Computed values

According to r²SCAN+U, KPuTiO6 in P-31c has a mean Bader basin volume (K) of 20.7 Å³, a mean Bader basin volume (Pu) of 13.3 Å³, a mean Bader basin volume (Ti) of 7.0 Å³ and a mean Bader basin volume (O) of 16.6 Å³.

At the DFT (r2SCAN) level, LiCuAu2 in P4/mmm shows a mean Bader basin volume (Li) of 3.1 Å³, a mean Bader basin volume (Cu) of 11.9 Å³ and a mean Bader basin volume (Au) of 21.5 Å³.

At the DFT (r2SCAN) level, TaMnP in P-62m shows a mean Bader basin volume (Ta) of 13.4 Å³, a mean Bader basin volume (Mn) of 10.6 Å³ and a mean Bader basin volume (P) of 16.0 Å³.

At the DFT (r2SCAN) level, Ca8MgAg2 in Immm shows a mean Bader basin volume (Ca) of 26.4 Å³, a mean Bader basin volume (Mg) of 75.6 Å³ and a mean Bader basin volume (Ag) of 53.3 Å³.

At the DFT (r2SCAN) level, La3CuAg3 in Imm2 shows a mean Bader basin volume (La) of 26.4 Å³, a mean Bader basin volume (Cu) of 20.5 Å³ and a mean Bader basin volume (Ag) of 28.0 Å³.

At the r²SCAN+rVV10 level, FrAgPaSe3 in Cmcm shows a mean Bader basin volume (Fr) of 41.4 Å³, a mean Bader basin volume (Ag) of 20.9 Å³, a mean Bader basin volume (Pa) of 21.3 Å³ and a mean Bader basin volume (Se) of 34.6 Å³.

According to r²SCAN+rVV10, RbKMg2P2 in P4mm has a mean Bader basin volume (Rb) of 28.9 Å³, a mean Bader basin volume (K) of 22.9 Å³, a mean Bader basin volume (Mg) of 6.6 Å³ and a mean Bader basin volume (P) of 44.0 Å³.

At the DFT (r2SCAN) level, Pd3AuBi in P2_1/m shows a mean Bader basin volume (Pd) of 16.5 Å³, a mean Bader basin volume (Au) of 18.4 Å³ and a mean Bader basin volume (Bi) of 19.1 Å³.

According to DFT (r2SCAN), CaPtAuSb2 in P21/m has a mean Bader basin volume (Ca) of 15.4 Å³, a mean Bader basin volume (Pt) of 27.2 Å³, a mean Bader basin volume (Au) of 25.1 Å³ and a mean Bader basin volume (Sb) of 25.4 Å³.

According to r²SCAN+rVV10, Tb(NO3)3 in P2_1/c has a mean Bader basin volume (Tb) of 13.1 Å³, a mean Bader basin volume (N) of 5.7 Å³ and a mean Bader basin volume (O) of 14.2 Å³.

According to DFT (r2SCAN), CaRh2Ga2B in P4/mmm has a mean Bader basin volume (Ca) of 13.6 Å³, a mean Bader basin volume (Rh) of 18.4 Å³, a mean Bader basin volume (Ga) of 18.2 Å³ and a mean Bader basin volume (B) of 9.1 Å³.

According to DFT (r2SCAN), TaSBr in F-43m has a mean Bader basin volume (Ta) of 13.9 Å³, a mean Bader basin volume (S) of 24.9 Å³ and a mean Bader basin volume (Br) of 29.1 Å³.